Calculated properties

With HSE06+D3, we obtain for 2H-AuAlO₂ an energy of formation of -2.0 eV per atom.